| Crystal | Symmetry | Functional | Volume of the unit cell [Å³] | Number of formula units Z | Volume per atom [Å³] |
|---|---|---|---|---|---|
| CaGa2 intermetallic | I41/amd, No. 141 | PET-MAD-S 1.6 (machine-learned potential) | 269.8 | 4 | 22.49 |